Calculated properties

r2SCAN with HSE06 band edges predicts that Zr on La's site in La2Ag2O2TeSe (P4mm) (site 1b at 0.5 0.5 0.6, in the growth that favours it most) has a formation energy with Fermi level in mid gap of 1.32 eV.
r2SCAN+rVV10 predicts that C$_6$H$_2$N$_6$O$_2$ (P2$_1$/c) has an energy above hull of 353 meV/atom, a cohesive energy of 5.35 eV/atom and a density of 1.95 g/cm³.
r2SCAN predicts that Y$_7$In$_3$N$_2$ (Cmmm) has a mean Bader basin volume (Y) of 17.5 Å³, a mean Bader basin volume (In) of 41.4 Å³ and a mean Bader basin volume (N) of 15.7 Å³.
PBEsol with spin–orbit coupling gives Rb2Au3 (Immm) a phonon energy below which half of the resistivity at 77 K lies of 6.5 meV.
r2SCAN+rVV10 gives Ge$_2$SiSe$_4$ (P2$_1$/c) a highest phonon frequency of 449 cm-1, a highest longitudinal phonon frequency at gamma of 449 cm-1, a mean phonon frequency of 163 cm-1, a Debye temperature of the mean phonon frequency of 313 K, a widest phonon gap of 175 cm-1 and a zero point energy of 30.4 meV/atom.
HSE06 with spin–orbit coupling predicts that electrons in YCuPb (P63mc) has a Seebeck coefficient at 300 K (doping 1e+18 per cm³) of -15 μV/K, a Seebeck coefficient at 300 K (doping 1e+19 per cm³) of -15 μV/K, a Seebeck coefficient at 300 K (doping 1e+20 per cm³) of -15 μV/K and a Seebeck coefficient at 300 K (doping 1e+21 per cm³) of -14 μV/K.
r2SCAN predicts that Li$_2$AlH$_5$ (Cmcm) has a mean Bader charge (Li) of 0.89 e, a mean Bader charge (Al) of 2.38 e and a mean Bader charge (H) of -0.83 e.
r2SCAN predicts that NbVMo$_2$F$_{12}$ (I4/mmm) (remark: not the ground state) has a lattice constant a of 8.136 Å, a lattice constant c of 8.138 Å and a mean distance from Nb to its 6 nearest neighbours of 2.001 Å.
rVV10 gives O replacing Se (site 3 of 4) in 4H(a)-tantalum diselenide (x_O = 12.5%) a density of states within about 0.4 eV of the Fermi level of 0.671 states/eV per atom.
r2SCAN predicts that Er$_{12}$Re$_5$C$_{15}$ (P$\bar{6}$2m) has a shear modulus of 79.7 GPa, a Young's modulus of 202 GPa, a Poisson ratio of 0.27, a density of 10.6 g/cm³, a hydrostatic bulk modulus of 145 GPa and a universal anisotropy index of 0.66.
r2SCAN gives MnCo3Ga4 (P4/mmm) a reflectance (450 nm) of 43 %, a reflectance (550 nm) of 48 %, a reflectance (633 nm) of 48 % and a reflectance (650 nm) of 48 %.
r2SCAN+rVV10 shifted to the HSE06 gap predicts that AgCuCl$_4$ (C2/c) has a calculated onset above band gap of 0.07 eV, an onset of direct absorption at 10 per μm of 1.60 eV and an efficiency of an ideal solar cell 0.5 μm thick by direct absorption of 28.9 %.
r2SCAN+rVV10 with HSE06 band edges gives the InP(110) [F$\bar{4}$3m]/CuGaTe$_2$(110) [I$\bar{4}$2d] heterojunction (remark: this method missed its lab check) a conduction offset (film less substrate) of -0.50 eV.
r2SCAN predicts that Ba$_8$AgAu$_4$ (C2/m) has a formation energy of -0.5 eV per atom.
optB88-vdW predicts that a neutral vacancy on the O sublattice in scheelite scandium vanadate (relative to the pure elements, supercell of 24 atoms) (remark: doubtful: it includes the strain energy of another functional's geometry) has a formation energy of 4.9 eV.
r2SCAN gives Pd$_5$PtAu$_6$ (Immm) a mean interband ε2 from 800 to 2500 nm of 28.
r2SCAN+rVV10 gives C5H12N2O3 (P2/c) an energy above hull of 152 meV/atom, a cohesive energy of 4.27 eV/atom and a density of 1.39 g/cm³.
HSE06 gives Ti2Fe3P2 (R3m) a calculated band gap of 1.9 eV.
PBEsol gives TiV5 (C2/m) a lowest optical phonon at the zone centre (negative if imaginary) of 134.3 cm⁻¹.
r2SCAN gives Ca$_2$NbNi$_3$As$_4$ (P$\bar{4}$m2) a mean Bader charge (Ca) of 1.41 e, a mean Bader charge (Nb) of 1.03 e, a mean Bader charge (Ni) of -0.22 e and a mean Bader charge (As) of -0.80 e.
r2SCAN+rVV10 gives Si(SO$_4$)$_2$ (C2/m) (at 300 kelvin) a frequency below which heat is carried (50%) of 132 cm-1 and a frequency below which heat is carried (90%) of 286 cm-1.
r2SCAN predicts that CoMn$_2$S$_4$ (Fd$\bar{3}$m) has a volume of 17 Å³ per atom.
r2SCAN+rVV10 gives C$_{10}$H$_{16}$Br$_2$N$_2$Ni (P$\bar{1}$) an electron density of states mass of 18 m_e, an effective density of conduction states at 300 K of 1.9e+21 per cm³, a distance to the next conduction band of its spin of 0.22 eV, a hole mass of 7.7 m_e, a hole density of states mass of 7.2 m_e and an effective density of valence states at 300 K of 4.9e+20 per cm³.
r2SCAN with spin–orbit coupling gives Fe$_4$Co (C2/m) an orbital moments (spins along b, Co) of 0.069 μB.
M08-SO predicts that 4H-SiC (P63mc) has a calculated widest gap near the Fermi level of 5.683 eV and a calculated gap between filled and empty levels of 5.683 eV. Experiment gives it a band gap of 3.3 eV (4H).
r2SCAN gives EuOs4B4 (P42/n) a sizes of spin moments (with spin-orbit coupling, Eu) of 6.52 μB, a sizes of spin moments (with spin-orbit coupling, Os) of 0.13 μB and a net spin moment (with spin-orbit coupling) of 5.88 μB per formula unit.
SCAN gives Sn4B2TeSe (P-6m2) a calculated band gap of 0.0 eV.
r2SCAN+rVV10 predicts that ScP$_2$S$_6$ (R3) has a states at the Fermi level of 0.53 per eV per atom.
r2SCAN predicts that BiMgO$_3$ (R3) (at 300 kelvin) has a cubic forces at classical thermal displacements percent of harmonic of 16, a four phonon percent of heat carrying phonons scattering of 6 and a tunnelling percent of conductivity of 12.
r2SCAN predicts that Cu$_2$CdSnSe$_2$S$_2$ (Fmm2) has a density of 5.280 g/cm³, a mean distance to the nearest neighbour of 2.387 Å, a lattice constant a of 8.073 Å, a lattice constant b of 8.078 Å, a lattice constant c of 11.20 Å and a mean distance from Se to its 4 nearest neighbours of 2.519 Å.
r2SCAN+rVV10 predicts that NbAs$_3$O$_3$ (P2$_1$) (NSP calculation) has a volume of 17 Å³ per atom.
r2SCAN gives MgMoFe$_4$ (F$\bar{4}$3m) an interband ε2 (0.5 eV) of 61, an interband ε2 (0.75 eV) of 64, an interband ε2 (1 eV) of 44, an interband ε2 (1.25 eV) of 37, an interband ε2 (1.5 eV) of 37 and an interband ε2 (2 eV) of 24.